First-principles data

* monoclinic HfO2 [P21/c], N on O's site next to interstitial Cu: HSE (remark: the host may rearrange around N_O–Cu_i(+6); N_O–Cu_i(+6) may not be converged; another spin is within 0.1 eV) total magnetic moment in charge state +6 2 Bohr magnetons